First-principles data

Task: estimate the SevenNet-l3i5 (machine-learned potential) result for Ba2NF (R-3m, no. 166).
Answer: ΔHf -1.77 eV per atom

Task: estimate the r²SCAN result for Ti3NiAl5 (Imma, no. 74).
Answer: ΔHf -0.51 eV per atom

Q: What does r²SCAN give for NaSbTeO6 (P312, no. 149)?
A: The ΔHf is -1.47 eV per atom.

Q: What does r²SCAN give for RbBaTeCl (R3m, no. 160)?
A: The ΔHf is -2.08 eV per atom.

Task: estimate the r2SCAN+U+rVV10 result for CsTiCl4 (P4/mmm, no. 123).
Answer: ΔHf -1.99 eV per atom

Task: estimate the PBEsol result for LuOF (R-3m, no. 166).
Answer: ΔHf -3.86 eV per atom

Task: estimate the PBEsol result for YSbTe (I4/mmm, no. 139).
Answer: ΔHf -1.14 eV per atom

Task: estimate the PBEsol result for Mg2Ir3Zn (P63/mmc).
Answer: ΔHf -0.19 eV per atom

Q: What does PBE give for ordered GaAs0.5Sb0.5 (P3m1, no. 156)?
A: The ΔHf is -0.21 eV per atom.

Q: What does rev-vdW-DF2 give for ZrSeS2 (P2_1/m, no. 11)?
A: The ΔHf is -1.27 eV per atom.

Task: estimate the r2SCAN+D3 result for Lu(NH3)I3 (Pm, no. 6).
Answer: ΔHf -0.99 eV per atom

Q: What does r2SCAN+rVV10 give for BiPtI (P4/nmm, no. 129)?
A: The ΔHf is -0.27 eV per atom.

Task: estimate the r²SCAN result for Pd5TlSb (P4/mmm, no. 123).
Answer: ΔHf -0.37 eV per atom

Q: What does r2SCAN+rVV10 give for TlHgF2 (I4/mmm, no. 139)?
A: The ΔHf is -1.62 eV per atom.

Q: What does r2SCAN+rVV10 give for Cs2SrPb (Fm-3m)?
A: The ΔHf is 0.08 eV per atom.

Q: What does r2SCAN+D3 give for Y3AlC3 (Pmma, no. 51)?
A: The ΔHf is -0.53 eV per atom.